Computed values

r2SCAN+rVV10 run on Sr2CaAlO (space group P4/mmm) finished: volume = 25.6 Å³/atom
r2SCAN+rVV10 with HSE06 band edges run on P-3m1 Li2CeP2(0001) on R-3m Bi2Se3(0001) finished: valence offset (film less substrate) = 0.882 eV, conduction offset (film less substrate) = 2.10 eV
r²SCAN run on monoclinic Li2CdSiSe2STe (space group Cm) finished: volume = 24.5 Å³/atom
r2SCAN with HSE06 band edges run on orthorhombic BaSi2O2N2 (space group Pbcn), vanadium dopant on a silicon site finished: unpaired electrons (charge +1) = 0.00, unpaired electrons (charge 0) = 1, unpaired electrons (charge -1) = 2
r2SCAN+rVV10 run on orthorhombic CmPS3 (space group Pna21) finished: volume = 21.3 Å³/atom
r2SCAN+U run on trigonal RbNiRhF6 (space group P312) finished: electrons per atom (filled shells, F 2p) = 5.6, band centre from the valence band top (filled shells, F 2p) = -4.28 eV
r²SCAN run on monoclinic Ac2MgSnO6 (space group P21/c) finished: mean electron mass = 0.41 m_e
r2SCAN+rVV10 run on fcc aluminum (110)/monoclinic AlGa3N4 (010) [wurtzite (11-20)] finished: shortest distance across = 1.87 Å, interface dipole = -0.0604 eV
r²SCAN run on rhombohedral Sc4NiCu2Ga (space group R-3m) finished: field gradient's asymmetry (Ga) = 0.00, quadrupole coupling size (Ga) = 6.07 MHz, highest NQR line (Ga) = 3.04 MHz
PET-OMat-S (machine-learned potential) run on tetragonal Ti8Fe2ZnCd (space group I4/mmm) finished: volume = 15.8 Å³/atom
r²SCAN run on tetragonal LaCoGaN (space group P4/nmm) finished: energy of formation = -0.82 eV/atom
r²SCAN run on TlCuMnSe2 (space group I-4m2) finished: field gradient Vzz (Mn) = 0.95 ×10²¹ V/m², field gradient's asymmetry (Mn) = 0.02, quadrupole coupling size (Mn) = 7.58 MHz, highest NQR line (Mn) = 2.27 MHz, field gradient Vzz (Se) = 4.17 ×10²¹ V/m², field gradient's asymmetry (Se) = 0.83
r2SCAN+rVV10 run on tetragonal tantalum phosphide (001)/cubic zinc sulfide (100) finished: shortest distance across = 2.37 Å
r²SCAN run on rhombohedral La3Rh7Pt2 (space group R-3m) finished: mean Bader basin volume (La) = 19.7 Å³, mean Bader basin volume (Rh) = 17.7 Å³, mean Bader basin volume (Pt) = 18.4 Å³
r²SCAN run on tetragonal Pd2AlSn (space group P4/mmm) finished: states at Fermi level with spin-orbit coupling = 0.25 per eV per atom
r2SCAN+rVV10 run on triclinic C18H12AuS12 (space group P-1) finished: elastic constant (C45) = -3.5 GPa, elastic constant (C46) = -1.4 GPa, elastic constant (C56) = 3.8 GPa
HSE06 run on monoclinic C3H7ClOSn (space group P21/c) finished: computed least direct gap = 4.11 eV, computed band gap with spin-orbit coupling = 4.09 eV, computed least direct gap with spin-orbit coupling = 4.09 eV
r²SCAN run on cubic YZrRu2 (space group Fm-3m), 99Ru Mössbauer resonance finished: isomer shift against Ru metal (Ru) = -0.12 mm/s, quadrupole coupling (Ru) = 0.00 mm/s
rVV10 run on cubic CrCo3 (space group Pm-3m) finished: lowest optical phonon at the zone centre (negative if imaginary) = 182.8 cm⁻¹
PBEsol+U run on tetragonal Li4NpO5 (space group I4/m), neutral interstitial hydrogen (H_i), 30-atom cell finished: net spin moment of the cell = 4 μB, largest spin moment on one atom = 1.684 μB
r²SCAN run on Ag5Cu (space group Cm), (010) surface, 5.6 Å film (remark: doubtful) finished: density of states within about 0.2 eV of the Fermi level = 0.344 states/eV per atom
r²SCAN run on trigonal Ca3Au14Bi (space group P3m1) finished: states at Fermi level with spin-orbit coupling = 0.27 per eV per atom
PET-MAD-S 1.6 (machine-learned potential) run on Ag6ZnGa (space group P4/mmm) finished: energy of formation = 0.01 eV/atom
DD-RSH-CAM run on SiN2 (space group Pa-3), P on N's site finished: transition level above valence band (+2/+1) = 0.38 eV, transition level below conduction band (+2/+1) = 6.92 eV, transition level above valence band (+1/0) = 0.89 eV, transition level below conduction band (+1/0) = 6.41 eV
r²SCAN run on rhombohedral Sc2Ni9In (space group R-3m) finished: plasma frequency = 3.12 eV, rms Fermi velocity = 2.38 ×10⁵ m/s, resistivity times mean free path = 14.3 ×10⁻¹⁶ Ω m², lowest plasma frequency = 2.23 eV, highest plasma frequency = 3.48 eV, resistivity times mean free path along best axis = 12.2 ×10⁻¹⁶ Ω m²
r2SCAN+rVV10 run on triclinic C18H14Cl4CuN4O10 (space group P-1) finished: magnetisation = 0.022 T
r2SCAN, against HSE06's band edges run on tetragonal MgCdS2 (space group I-42d), nitrogen dopant on a sulfur site (N_S) finished: defect's donor level, below the conduction-band bottom = 2.51 eV, height of N's acceptor level above the valence-band top = 0.98 eV, defect's deepest level, from the nearer band edge = 0.98 eV
r2SCAN with HSE06 band edges run on VNi2 contact on AlGaN2 (10-10) (remark: this method failed its lab check) finished: electron barrier = 1.66 eV, hole barrier = 2.52 eV
r²SCAN run on hexagonal MnFe2Co (space group P-6m2), (11-20) surface plane, 6.1 Å film (remark: doubtful) finished: work function = 3.84 eV
HSE06 run on fluorite-type iron disilicide, +0.5% biaxial strain in the (111) plane finished: density of states within about 0.2 eV of the Fermi level = 0.670 states/eV per atom, mean Fermi velocity = 5.393 10⁵ m/s, energy relative to the unstrained cell = 0.145 meV/atom, mean in-plane stress, positive in tension = 0.359 GPa
r²SCAN run on tetragonal Ni6SbAs (space group P4/mmm) finished: resistivity times mean free path along worst axis = 14.5 ×10⁻¹⁶ Ω m², spin polarisation of current = 47 %
r²SCAN run on monoclinic Y2Rh2Zn3 (space group C2/m) finished: plasma frequency = 3.86 eV, rms Fermi velocity = 4.81 ×10⁵ m/s, resistivity times mean free path = 16.6 ×10⁻¹⁶ Ω m², lowest plasma frequency = 3.42 eV, highest plasma frequency = 4.49 eV, resistivity times mean free path along best axis = 13.2 ×10⁻¹⁶ Ω m²